{"formula": "Ca2SiB2O7", "sg": "P-421m", "case": "germanium dopant on a boron site", "xc": "r2SCAN with HSE06 band edges", "emission bandwidth at 300 K for hole capture by a center of charge -1 [eV]": 0.87}
{"formula": "C22H20CuN4O6", "sg": "P-1", "case": "(001) slab, outermost layer H (out of CH), subsurface O, H, CN (out of C2N), C, H, C, C (out of C2N), H, C (out of CH) and H, from the bulk band edges", "xc": "DFT-HSE06", "surface electron affinity χ [eV]": 4.30}
{"formula": "rhombohedral LaAlO3", "sg": "R-3c", "case": "Cr on Al's site", "xc": "r2SCAN with HSE06 band edges", "trap level E_t − E_v (3+/2+) [eV]": 0.60, "trap depth E_c − E_t (3+/2+) [eV]": 4.71, "trap level E_t − E_v (2+/+) [eV]": 1.11, "trap depth E_c − E_t (2+/+) [eV]": 4.20, "trap level E_t − E_v (+/0) [eV]": 1.82, "trap depth E_c − E_t (+/0) [eV]": 3.49}
{"formula": "Tb(OH)2Br", "sg": "P21/m", "xc": "r2SCAN+rVV10", "E_f [eV/atom]": -2.25}
{"formula": "C16H4F6P2S2", "sg": "P-1", "xc": "rVV10", "remark": "doubtful: the cell isn't fully relaxed", "E_f [eV/atom]": -0.36}
{"formula": "K2LiScI2Br4", "sg": "I4/m", "xc": "DFT-PBEsol", "static dielectric constant": 12.0}
{"formula": "Ca4ScSn3", "sg": "I4/mcm", "xc": "DFT-r2SCAN", "K_0 [GPa]": 41}
{"formula": "FrBiCl14", "sg": "P1", "xc": "r2SCAN+rVV10", "hole DOS mass m_dh [m_0]": 7.4, "hole effective density of states (Nv) at 300 K [cm^-3]": 5e+20, "energy offset between the first and second valence bands [eV]": 0.03}